DFT results

| compound | space group | system | functional | remark | result |
|---|---|---|---|---|---|
| amorphous Si86Ca14 oxynitride with 59% N | - | - | r2SCAN+rVV10 | a learned potential made the glass; this method failed its lab check; its conductivities tend to be low | Allen-Feldman thermal conductivity at 300 K 1.07 W/(m K); thermal diffusivity at 300 K 0.544 mm²/s |
| BaCr2(SeO3)4 | P-1 | - | r2SCAN+U | - | elastic constant (C11) 147 GPa; elastic constant (C12) 29.8 GPa; elastic constant (C13) 45.4 GPa; elastic constant (C22) 75.2 GPa; elastic constant (C23) 38.2 GPa; elastic constant (C33) 106 GPa |
| La2Pd12Sb7 | P-3 | - | DFT-r2SCAN | - | resistivity times mean free path along worst axis 46.9 ×10⁻¹⁶ Ω m² |
| Si2N2O | Cmc21 | Al on Si's site next to P on Si's site | DFT-r2SCAN | - | metastable transition level above valence band (0/-1) 5.41 eV; metastable transition level above valence band (-1/-2) 3.93 eV |